DFT results

Crystal  Space group  Functional  Re ε_r at 633 nm wavelength  Imaginary permittivity ε″ at 633 nm
hcp gold  -  r²SCAN  -8.4  3.1
La4Ru2Zn  R-3m  r²SCAN  4.7  19
Ga1 In12 Sn3  P4/mmm  r²SCAN  -44  22
In2 Sn1 Sr1  P2_1/m  r²SCAN  0.87  27
Ba1 Pt5 Sn2  Immm  r²SCAN  -6.2  23
Ba3 Bi1 Sn8  P3m1  r²SCAN  -9.9  27
Be4 Pt5 Zn1  P4/mmm  r²SCAN  -5.8  17
Ca2 La1 N1 Sn1  P4/mmm  r²SCAN  9.9  8.5